Compound & Symmetry & Theory & Result \\
\hline
Y3SnC & Pm-3m & r²SCAN & electron–phonon coupling constant λ 0.27; percentage of the electron-phonon coupling constant λ from the three lowest branches 18 %; critical temperature for superconductivity 0.00 K; superconducting critical temperature T$_c$ (anisotropic calculation) 0.00 K; phonon-enhanced Sommerfeld coefficient 6.6 mJ/(K² mol of formula units); spin-summed density of states at the Fermi energy 0.44 per eV per atom \\
Nb$_2$Co$_3$Ge & P6$_3$/mmc, No. 194 & r²SCAN & Curie temperature T$_C$ 1050 K; T$_{MFA}$ 1650 K; T$_{CW}$ 1650 K; total magnon bandwidth W$_{mag}$ 616 meV \\
ordered Ta$_{1.5}$Nb$_{0.5}$W & P4/mmm, No. 123 & r²SCAN & ratio of absorption cross-section to particle volume for a small sphere suspended in water at wavelengths of 400 to 700 nm 14 μm²/μm³; ratio of absorption cross-section to particle volume for a small sphere suspended in water at wavelengths of 700 to 1350 nm 5.0 μm²/μm³ \\
Sr2Ca2Bi2Se & I4/mmm & r2SCAN shifted to the HSE06 gap + SOC & calculated E$_{onset}$ − E$_g$ 0.21 eV; direct absorption onset at α = 10 μm⁻¹ 1.41 eV; 589 nm absorption coefficient due to k-conserving transitions 26 per μm; ideal solar cell efficiency for a 0.5 μm thick absorber with direct absorption only 14.7 % \\